DFT results

| Crystal | Space group | Theory | Main component Vzz of the EFG tensor at Mn [×10²¹ V/m²] | Asymmetry parameter of the electric field gradient at Mn | Magnitude of e²qQ/h at the Mn site [MHz] | Highest zero-field quadrupole resonance frequency of the Mn nuclei [MHz] | Main component Vzz of the EFG tensor at Al [×10²¹ V/m²] | Asymmetry parameter of the electric field gradient at Al |
|---|---|---|---|---|---|---|---|---|
| Mn2AlSi | Pmmm | DFT-r2SCAN | 4.25 | 0.50 | 33.9 | 9.73 | 2.05 | 0.43 |